First-principles data

Formula	Space group	Functional	Result
ZrScYEuO6	P2_1, no. 4	r2SCAN	conventional cell volume 258.8 Å³; number of atoms in the cell 20; volume per atom 12.94 Å³
Zn3Sr3Ge2	Cmcm, no. 63	r2SCAN	volume of the unit cell 840.3 Å³; number of formula units Z 4